* Ge$_3$Si$_3$N$_8$ (space group P$\bar{6}$, #174): MACE-MPA-0 (machine-learned potential) cell volume 162.0 Å³, number of formula units Z 1
* In$_2$AsSb (space group P3m1, #156): DFT (PBEsol) unit cell volume 126.8 Å³, number of formula units Z 1
* SnHg$_5$Se$_5$Te (space group Pmm2, #25): GAM unit cell volume (Z = 1) 423.2 Å³, volume per atom 35.26 Å³
* Pd$_2$HfSe$_6$ (space group C2/m, #12): rVV10 conventional cell volume 430.1 Å³, number of formula units Z 2, volume per atom 23.89 Å³
* AlZnYSi (space group Pmmm, #47): r2SCAN meta-GGA unit-cell volume 72.92 Å³, number of formula units Z 1, volume per atom 18.23 Å³
* ordered WGe$_{0.5}$Si$_{1.5}$ (space group P4/mmm, #123): DFT-LDA volume of the conventional unit cell (12 atoms) 162.4 Å³, volume per atom 13.54 Å³
* Mo$_4$Al$_2$O$_9$ (space group P$\bar{3}$c1, #165): HSE06 hybrid DFT cell volume 303.9 Å³, number of atoms in the cell 30, volume per atom 10.13 Å³
* NiCrO$_3$ (space group R$\bar{3}$, #148): HSE06 hybrid DFT unit-cell volume (hexagonal axes) 283.7 Å³, number of formula units Z 6
* Rb$_2$NaN (space group C2, #5): MACE-MPA-0 (machine-learned potential) (remark: doubtful) unit cell volume (Z = 2) 245.5 Å³, volume per atom 30.68 Å³
* VBa$_3$O$_5$ (space group I4/mcm, #140): SevenNet-l3i5 (machine-learned potential) volume of the conventional unit cell 659.6 Å³, number of formula units Z 4
* potassium perchlorate (KClO$_4$) (space group I4$_1$/amd, #141): DFT (PBE) volume of the conventional unit cell 427.4 Å³, number of formula units Z 4
* perovskite potassium cobalt fluoride: DFT-LDA (remark: not the ground state) unit-cell volume (Z = 1) 61.63 Å³
* CrErTeO$_6$ (space group P$\bar{3}$1c, #163): r2SCAN+U unit cell volume 216.9 Å³, number of formula units Z 2
* AgAuMg$_2$Ba (space group Fmm2, #42): rVV10 unit cell volume 528.4 Å³, number of atoms in the cell 20
* In$_2$ZnIr (space group P6$_3$/mmc, #194): r2SCAN+SOC unit-cell volume (Z = 2) 147.0 Å³, volume per atom 18.38 Å³
* MnBe$_2$F$_6$ (space group I$\bar{4}$2m, #121): r2SCAN+U cell volume V (36 atoms) 770.4 Å³
* zinc-blende mercury selenide: DFT (PBE) unit cell volume (Z = 4) 245.4 Å³
* CuPt$_2$Mg$_3$ (space group Cmmm, #65): AM05 cell volume V 183.5 Å³, number of formula units Z 2
* Zr$_2$SrBaO$_6$ (space group Cmmm, #65): r2SCAN meta-GGA cell volume 289.4 Å³, number of atoms in the cell 20, volume per atom 14.47 Å³
* Al4GaN3As2 (space group P1): r2SCAN meta-GGA conventional cell volume 145.4 Å³, number of atoms in the cell 10, volume per atom 14.54 Å³
* Zr4O2N3F3 (space group P1): r2SCAN+D4 cell volume (12 atoms) 148.4 Å³, volume per atom 12.37 Å³
* TaGe (space group F$\bar{4}$3m, #216): PET-OMat-S (machine-learned potential) cell volume V 199.5 Å³, number of formula units Z 4
* Zn$_8$S$_4$Te$_3$Se (space group P3m1, #156): PET-OMat-S (machine-learned potential) conventional cell volume (16 atoms) 384.6 Å³
* Al$_2$PdPt$_3$Y$_2$ (space group P3m1, #156): PET-OMAD-S (machine-learned potential) volume of the conventional unit cell (Z = 1) 146.0 Å³, volume per atom 18.26 Å³
* magnesium alanate (MgAl$_2$H$_8$) (space group P$\bar{3}$m1, #164): PBE+D3(BJ) volume of the conventional unit cell (Z = 1) 131.7 Å³, volume per atom 11.98 Å³
* PdIn (space group P6$_3$/mmc, #194): MACE-MPA-0 (machine-learned potential) unit cell volume (4 atoms) 84.63 Å³
* ZrHf2TaN4 (space group P2/m): SevenNet-0 (machine-learned potential) unit cell volume 92.90 Å³, number of atoms in the cell 8
* Ga$_2$CuPdCa (space group I$\bar{4}$m2, #119): r2SCAN meta-GGA unit cell volume 184.1 Å³, number of formula units Z 2, volume per atom 18.41 Å³
* AlHf$_3$C (space group Pm$\bar{3}$m, #221): rSCAN cell volume V 87.32 Å³, number of formula units Z 1
* SnZrTe$_4$ (space group Cmc2$_1$, #36): r2SCAN meta-GGA volume of the unit cell (24 atoms) 808.3 Å³, volume per atom 33.68 Å³
* Sn$_2$SrCaO$_6$ (space group P4/mmm, #123): r2SCAN meta-GGA volume of the unit cell 132.4 Å³, number of formula units Z 1
* niobium pentoxide (Nb$_2$O$_5$) (space group P2/m, #10): r2SCAN+rVV10 unit cell volume (7 atoms) 96.20 Å³, volume per atom 13.74 Å³